DFT-r2SCAN gives orthorhombic FeCo2SiGe (Pmma) (remark: another spin order may be lower) a net magnetic moment of 3.20 μB per formula unit.

DFT (LDA) predicts that orthorhombic HFeSe2 (Pnnm) (remark: another spin order may be lower) has a net moment of 0.66 μB/formula unit.

DFT-r2SCAN gives hexagonal ruthenium triiodide (RuI3) (P-62m) a total magnetic moment of 0.00 μB/formula unit.

DFT-r2SCAN predicts that tetragonal Ce3Fe2O9 (P4/mmm) has a magnetic moment per formula unit of 0.00 μB.

DFT-r2SCAN predicts that orthorhombic Ca2LuCoO5 (Ima2) has a total spin moment of 0.00 μB per formula unit.

mBEEF gives rhombohedral Fe3Ni5 (R-3m) (remark: another spin order may be lower) a magnetic moment of 11.86 μB/formula unit.

DFT-PBE gives orthorhombic RuFe2 (Fmmm) (remark: another spin order may be lower) a magnetic moment of 5.77 μB/formula unit.

DFT-r2SCAN predicts that monoclinic ZnAl2ZrN4 (Pc) has a net magnetic moment of 0.00 μB/formula unit.